Calculated properties

A15 V3Sn in Pm-3n | r²SCAN+rVV10 | volume of the conventional unit cell: 119.2 Å³ | number of atoms in the cell: 8
rock salt vanadium monocarbide | GGA-PBEsol | volume of the conventional unit cell (8 atoms): 70.38 Å³ | volume per atom: 8.798 Å³
V2Ti5B12 in Immm, #71 | r²SCAN | volume of the conventional unit cell (38 atoms): 326.8 Å³
Au2Ni4Mn2N in I4/mmm, #139 | SevenNet-l3i5 (machine-learned potential) (remark: not the ground state) | volume of the conventional unit cell: 226.6 Å³ | number of atoms in the cell: 18
InB4P4Sb in I-4 | PET-OMAD-S (machine-learned potential) | volume of the conventional unit cell (20 atoms): 295.5 Å³
potassium germanium iodide (KGeI3) in R3m, #160 | r²SCAN | volume of the conventional unit cell (hexagonal axes, Z = 3): 659.0 Å³ | volume per atom: 43.93 Å³
BaPt2As in I-42d | BEEF-vdW | volume of the conventional unit cell (Z = 4): 461.5 Å³ | volume per atom: 28.84 Å³
W3TiC4 in Amm2 | PET-MAD-S 1.6 (machine-learned potential) | volume of the conventional unit cell: 168.1 Å³ | number of atoms in the cell: 16
RbKSe2O8F2 in P1, #1 | SevenNet-l3i5 (machine-learned potential) | volume of the conventional unit cell (14 atoms): 249.0 Å³
Mg5TeSe3S in P21, #4 | r²SCAN | volume of the conventional unit cell (20 atoms): 536.8 Å³ | volume per atom: 26.84 Å³
spinel zinc gallate | GFN1-xTB (tight binding) | volume of the conventional unit cell: 654.2 Å³ | number of atoms in the cell: 56 | volume per atom: 11.68 Å³
C6H5FN2O in P21/c, #14 | r²SCAN+rVV10 | volume of the conventional unit cell: 581.4 Å³ | number of atoms in the cell: 60
Pb3CdSSeTe2 in Fmmm, #69 | PET-OMAD-S (machine-learned potential) | volume of the conventional unit cell (Z = 8): 1927 Å³
HfSnO4 in P21212 | GGA-PBE | volume of the conventional unit cell (12 atoms): 148.9 Å³ | volume per atom: 12.41 Å³
nickel digermanide (NiGe2) in Pnnm, #58 | SG4 | volume of the conventional unit cell (6 atoms): 90.02 Å³
Mg4Sn3GeSb8 in P1 | HSE | volume of the conventional unit cell: 541.4 Å³ | number of formula units Z: 1
LuSc2Co3C6 in C2 | N12 | volume of the conventional unit cell (24 atoms): 249.7 Å³ | volume per atom: 10.40 Å³
SnLa3CsTe3 in P2/m, #10 | r²SCAN+rVV10 | volume of the conventional unit cell: 618.4 Å³ | number of formula units Z: 2
CeNiPt4 in P-6m2 | r²SCAN | volume of the conventional unit cell (6 atoms): 105.7 Å³
alpha-titanium | GGA-PBEsol | volume of the conventional unit cell: 33.56 Å³ | number of atoms in the cell: 2 | volume per atom: 16.78 Å³
GaPtTiLi in P4/nmm, #129 | GGA-PBEsol | volume of the conventional unit cell: 117.7 Å³ | number of atoms in the cell: 8
WSSe in P-3m1, #164 | optB88-vdW | volume of the conventional unit cell (Z = 2): 120.0 Å³
zinc blende cadmium sulphide | PET-OMAD-S (machine-learned potential) | volume of the conventional unit cell (Z = 4): 198.0 Å³
PtRhLa2 in Amm2, #38 | r²SCAN | volume of the conventional unit cell: 195.4 Å³ | number of atoms in the cell: 8